Computed values

| Formula | Space group | System | Method | Result | measured |
|---|---|---|---|---|---|
| LaMg3Ag2 | P6/mmm | - | r²SCAN | energy above the convex hull 0.0 meV/atom; cohesive energy (E$_{coh}$) 2.70 eV per atom; density of states at the Fermi level 0.63 per eV per atom; band value of the electronic specific heat coefficient 8.88 mJ/(mol K²); ρ 5.09 g cm⁻³ | - |
| SnZnSc$_4$O | Cmcm, No. 63 | - | r²SCAN | energy above the convex hull 96 meV/atom; cohesive energy (E$_{coh}$) 4.63 eV per atom; density of states at the Fermi level 0.32 per eV per atom; band value of the electronic specific heat coefficient 5.32 mJ/(mol K²); ρ 4.65 g cm⁻³; energy of formation including the spin-orbit interaction -1.251 eV per atom | - |
| Ga$_{16}$Ir$_3$La$_4$ | P4/mmm, No. 123 | - | r²SCAN | energy above the convex hull 22 meV/atom; cohesive energy (E$_{coh}$) 4.26 eV per atom; density of states at the Fermi level 0.16 per eV per atom; band value of the electronic specific heat coefficient 9.0 mJ/(mol K²); ρ 8.33 g cm⁻³; energy of formation including the spin-orbit interaction -0.668 eV per atom | - |
| NaHg | Cmcm | - | r²SCAN | energy above the convex hull 0.0 meV/atom; cohesive energy (E$_{coh}$) 1.04 eV per atom; density of states at the Fermi level 0.35 per eV per atom; band value of the electronic specific heat coefficient 1.68 mJ/(mol K²); ρ 7.39 g cm⁻³; energy of formation including the spin-orbit interaction -0.294 eV per atom | formation enthalpy = -11 kcal/mol |
| Nb3WMo | C2/m | - | r²SCAN | energy above the convex hull 3 meV/atom; cohesive energy (E$_{coh}$) 6.66 eV per atom; density of states at the Fermi level 0.70 per eV per atom; band value of the electronic specific heat coefficient 8.30 mJ/(mol K²); ρ 10.92 g cm⁻³; energy of formation including the spin-orbit interaction -0.074 eV per atom | - |
| GdCuGe24Si32P5H | P1 | element: Gd | a learned potential, harmonic, on a structure that the potential relaxed and DFT didn't | upper-to-lower edge frequency ratio of the lowest phonon band gap (machine-learning potential, 1 if no gap) 1.09; zero-point vibrational energy (ZPVE) from a machine-learning interatomic potential 53.4 meV/atom; MLIP vibrational entropy S$_{vib}$ at 298 K 1536 J/(mol K); centroid of the Gd partial VDOS from a machine-learned force field (MLFF) 96 cm^-1; 1D u$_{rms}$ (Gd, 298 K, ML potential) 0.100 Å | - |
| CsK6O2 | P-31m | - | r2SCAN+rVV10 | energy above the convex hull 42 meV/atom; cohesive energy (E$_{coh}$) 2.10 eV per atom; density of states at the Fermi level 0.28 per eV per atom; band value of the electronic specific heat coefficient 5.94 mJ/(mol K²); ρ 1.34 g cm⁻³ | - |
| BaNiGa | P213 | - | r²SCAN | energy above the convex hull 28 meV/atom; cohesive energy (E$_{coh}$) 3.52 eV per atom; density of states at the Fermi level 0.71 per eV per atom; band value of the electronic specific heat coefficient 5.01 mJ/(mol K²); ρ 5.98 g cm⁻³ | - |